{"formula": "Ge2BiNbO6", "sg": "R3", "xc": "HSE06 hybrid DFT", "remark": "doubtful: it includes the strain energy of another functional's geometry", "formation energy per atom [eV atom⁻¹]": -1.59}